Computed values

Compound; Space group; Method; Result
molybdenum boron carbide; Cmcm; revTPSS; "unit cell volume (Z = 4) 163.8 Å³; volume per atom 10.24 Å³"
W₂LaSi₂C; P4/mmm; PBEsol; "unit cell volume (Z = 1) 96.23 Å³; volume per atom 16.04 Å³"
titanium monoantimonide; P2₁3; PBEsol; "unit cell volume 152.4 Å³; number of atoms in the cell 8"
monoclinic Co₂Li₃SbO₆; -; PBE; "unit cell volume 235.0 Å³; number of atoms in the cell 24; volume per atom 9.790 Å³"